SevenNet-l3i5 (machine-learned potential) gives Pb2RuNbO6 [P4/mmm] a volume of the unit cell (Z = 1) of 134.0 Å³.

r2SCAN predicts that brezinaite (Cr3S4) [C2/m] has a volume of the unit cell of 241.9 Å³ and a number of formula units Z of 2.

MACE-MPA-0 (machine-learned potential) gives Lu2Mn3NiSn4 [C222] a volume of the unit cell (Z = 2) of 402.1 Å³.

r2SCAN gives NbWGe [P4/nmm] a volume of the unit cell of 99.05 Å³, a number of atoms in the cell of 6 and a volume per atom of 16.51 Å³.

PBE predicts that Al7N2P3As2 [Imm2] has a volume of the unit cell (Z = 2) of 503.5 Å³.

revTPSS predicts that Pd4Ag3 [R-3m] has a volume of the unit cell (hexagonal axes) of 321.9 Å³ and a number of formula units Z of 3.

PBE+U gives Dy2Mn2O7 pyrochlore a volume of the unit cell (88 atoms) of 1008 Å³.

PBEsol gives Be2ZnCdSe4 [Pc] a volume of the unit cell (16 atoms) of 328.6 Å³.

r2SCAN gives Mg2MnN3 [Cmc21] a volume of the unit cell (24 atoms) of 280.6 Å³.

SevenNet-0 (machine-learned potential) predicts that Sc3Au2Al4 [C2/m] has a volume of the unit cell of 331.2 Å³, a number of formula units Z of 2 and a volume per atom of 18.40 Å³.

r2SCAN predicts that InGaTe3 [C2] has a volume of the unit cell of 700.7 Å³, a number of atoms in the cell of 20 and a volume per atom of 35.04 Å³.

r²SCAN+U predicts that MnCrF6 [P-1] has a volume of the unit cell (Z = 1) of 94.96 Å³ and a volume per atom of 11.87 Å³.

r2SCAN predicts that In4PAs3 [Cm] has a volume of the unit cell of 444.6 Å³ and a number of atoms in the cell of 16.

r2SCAN gives PtPbAsO6 [P312] a volume of the unit cell (9 atoms) of 113.3 Å³.

r2SCAN gives La3Co3Bi [P63/m] a volume of the unit cell of 357.2 Å³ and a number of formula units Z of 2.

r²SCAN+SOC gives LaIn2 [Fd-3m] a volume of the unit cell of 653.9 Å³ and a number of formula units Z of 8.

HSE06 gives Ba3Mg3In2Ga [P-62m] a volume of the unit cell (9 atoms) of 296.7 Å³ and a volume per atom of 32.96 Å³.

HISS gives Ir2Au5 [C2/m] a volume of the unit cell of 230.4 Å³ and a number of atoms in the cell of 14.

rSCAN gives NaMgAs [F-43m] a volume of the unit cell (Z = 4) of 275.2 Å³.

rigid-ion Morse (force field) predicts that rhombohedral Ca3SiO5 [R3m] has a volume of the unit cell (hexagonal axes, Z = 9) of 1132 Å³.

r2SCAN gives lithium gallate [Pna21] a volume of the unit cell of 172.0 Å³ and a number of atoms in the cell of 16.

PBE predicts that CaSn3Se2S2 [P4/mmm] has a volume of the unit cell (8 atoms) of 208.4 Å³.

PBEsol gives Sr2TiSnO6 [Pmm2] a volume of the unit cell of 126.4 Å³ and a number of formula units Z of 1.

WC gives iron [Im-3m] a volume of the unit cell of 21.96 Å³, a number of atoms in the cell of 2 and a volume per atom of 10.98 Å³.

r²SCAN+rVV10 predicts that HfGeSe3 [R-3] has a volume of the unit cell (hexagonal axes) of 744.6 Å³ and a number of formula units Z of 6.

r2SCAN predicts that TaV2C2 [P21/m] has a volume of the unit cell (10 atoms) of 111.5 Å³.

HISS+SOC predicts that Ag3Ga2 [P-3m1] has a volume of the unit cell of 92.37 Å³ and a number of formula units Z of 1.

r²SCAN0 gives SiP2O7 [Pa-3] a volume of the unit cell (Z = 4) of 443.2 Å³ and a volume per atom of 11.08 Å³.

PBE predicts that WPN [P3m1] has a volume of the unit cell (Z = 1) of 37.31 Å³.

PBEsol predicts that rutile (titanium dioxide) has a volume of the unit cell of 62.22 Å³ and a number of atoms in the cell of 6.

r2SCAN predicts that Sc2MgIr4Al [P4/mmm] has a volume of the unit cell of 122.3 Å³, a number of formula units Z of 1 and a volume per atom of 15.29 Å³.

r²SCAN+D3(BJ)-ATM predicts that LaPdAuSn2 [P21/m] has a volume of the unit cell of 231.8 Å³, a number of atoms in the cell of 10 and a volume per atom of 23.18 Å³.